At the DFT (r2SCAN) level, In3Y2Zn2 [Cmcm] shows an unscreened plasma energy of the conduction electrons of 3.06 eV, a lowest principal unscreened plasma frequency of 2.31 eV, a lowest-energy plasmon of 12.51 eV, an opaque-surface solar absorptance α_sol of 42 %, a visible light transmittance of a 10 nm film of 17 % and a width of the hyperbolic frequency range of 0.00 eV.
At the DFT (r2SCAN) level, Al5Sc3 [Cmcm] shows an unscreened plasma energy of the conduction electrons of 3.59 eV, a lowest principal unscreened plasma frequency of 3.23 eV, a lowest-energy plasmon of 14.73 eV, a localized surface plasmon resonance quality factor −ε1/ε2 at 633 nm of 0.11, an opaque-surface solar absorptance α_sol of 41 % and a visible light transmittance of a 10 nm film of 26 %.
At the r2SCAN+rVV10 level, AuBr7Rb4 [C2/m] shows an unscreened plasma energy of the conduction electrons of 1.98 eV, a lowest principal unscreened plasma frequency of 0.01 eV, a lowest-energy plasmon of 2.58 eV, a width of the transparent window on the high-energy side of the plasmon of 0.76 eV, an opaque-surface solar absorptance α_sol of 71 % and a visible light transmittance of a 10 nm film of 93 %.
According to DFT (r2SCAN), Ag7Ca2 [Cmcm] has an unscreened plasma energy of the conduction electrons of 4.70 eV, a lowest principal unscreened plasma frequency of 4.45 eV, a lowest-energy plasmon of 8.51 eV, a localized surface plasmon resonance quality factor −ε1/ε2 at 633 nm of 2.4, an opaque-surface solar absorptance α_sol of 20 % and a visible light transmittance of a 10 nm film of 49 %.
At the DFT (r2SCAN) level, AsBiOSc3 [P21/m] shows an unscreened plasma energy of the conduction electrons of 2.05 eV, a lowest principal unscreened plasma frequency of 1.45 eV, a lowest-energy plasmon of 14.84 eV, an opaque-surface solar absorptance α_sol of 63 %, a visible light transmittance of a 10 nm film of 35 % and a width of the hyperbolic frequency range of 0.00 eV.
At the DFT (r2SCAN) level, InIrTb [P-62m] shows an unscreened plasma energy of the conduction electrons of 3.25 eV, a lowest principal unscreened plasma frequency of 2.65 eV, a lowest-energy plasmon of 13.87 eV, a localized surface plasmon resonance quality factor −ε1/ε2 at 633 nm of 0.05, an opaque-surface solar absorptance α_sol of 42 % and a visible light transmittance of a 10 nm film of 29 %.
At the DFT (r2SCAN) level, Au3Nb13 [Pmmm] shows an unscreened plasma energy of the conduction electrons of 2.44 eV, a lowest principal unscreened plasma frequency of 2.23 eV, a lowest-energy plasmon of 20.31 eV, a localized surface plasmon resonance quality factor −ε1/ε2 at 633 nm of 0.28, an opaque-surface solar absorptance α_sol of 32 % and a visible light transmittance of a 10 nm film of 14 %.
At the DFT (r2SCAN) level, CLa4O2S [P2/m] shows an unscreened plasma energy of the conduction electrons of 4.11 eV, a lowest principal unscreened plasma frequency of 3.75 eV, a lowest-energy plasmon of 12.54 eV, a localized surface plasmon resonance quality factor −ε1/ε2 at 633 nm of 0.05, an opaque-surface solar absorptance α_sol of 57 % and a visible light transmittance of a 10 nm film of 70 %.
At the DFT (r2SCAN) level, LaMg2Rh2 [P4/mbm] shows an unscreened plasma energy of the conduction electrons of 3.93 eV, a lowest principal unscreened plasma frequency of 3.51 eV, a lowest-energy plasmon of 8.57 eV, an opaque-surface solar absorptance α_sol of 46 %, a visible light transmittance of a 10 nm film of 19 % and a width of the hyperbolic frequency range of 0.00 eV.
At the DFT (r2SCAN) level, CaY3In4 [R-3m] shows an unscreened plasma energy of the conduction electrons of 3.60 eV, a lowest-energy plasmon of 12.18 eV, a localized surface plasmon resonance quality factor −ε1/ε2 at 633 nm of 0.01, an opaque-surface solar absorptance α_sol of 40 %, a visible light transmittance of a 10 nm film of 17 % and a width of the hyperbolic frequency range of 0.00 eV.
According to DFT (r2SCAN), VCrP2 [P-3m1] has an unscreened plasma energy of the conduction electrons of 1.73 eV, a lowest-energy plasmon of 20.89 eV, an opaque-surface solar absorptance α_sol of 48 %, a visible light transmittance of a 10 nm film of 29 % and a ⟨ε2^inter⟩ (800–2500 nm) of 38.
At the DFT (r2SCAN) level, Hf2NiSi3 [Fmmm] shows an unscreened plasma energy of the conduction electrons of 2.62 eV, a lowest principal unscreened plasma frequency of 2.34 eV, a lowest-energy plasmon of 18.74 eV, an opaque-surface solar absorptance α_sol of 46 %, a visible light transmittance of a 10 nm film of 20 % and a width of the hyperbolic frequency range of 0.00 eV.
According to DFT (r2SCAN), CoGe2Hf2 [C2/m] has an unscreened plasma energy of the conduction electrons of 3.04 eV, a lowest principal unscreened plasma frequency of 2.37 eV, a lowest-energy plasmon of 18.86 eV, an opaque-surface solar absorptance α_sol of 48 %, a visible light transmittance of a 10 nm film of 25 % and a width of the hyperbolic frequency range of 0.00 eV.
According to DFT (r2SCAN), CuPd2W [R3m] has an unscreened plasma energy of the conduction electrons of 6.05 eV, a lowest principal unscreened plasma frequency of 4.76 eV, a lowest-energy plasmon of 10.82 eV, a localized surface plasmon resonance quality factor −ε1/ε2 at 633 nm of 0.24, an opaque-surface solar absorptance α_sol of 33 % and a visible light transmittance of a 10 nm film of 19 %.
At the DFT (r2SCAN) level, Ni4Pd3V [I4/mmm] shows an unscreened plasma energy of the conduction electrons of 3.60 eV, a lowest principal unscreened plasma frequency of 3.17 eV, a localized surface plasmon resonance quality factor −ε1/ε2 at 633 nm of 0.60, an opaque-surface solar absorptance α_sol of 27 %, a visible light transmittance of a 10 nm film of 14 % and a width of the hyperbolic frequency range of 0.00 eV.
At the DFT (r2SCAN) level, Al2Cu5Zn [P4/mmm] shows an unscreened plasma energy of the conduction electrons of 8.71 eV, a lowest principal unscreened plasma frequency of 8.65 eV, a lowest-energy plasmon of 2.08 eV, a width of the transparent window on the high-energy side of the plasmon of 0.00 eV, a localized surface plasmon resonance quality factor −ε1/ε2 at 633 nm of 1.8 and an opaque-surface solar absorptance α_sol of 24 %.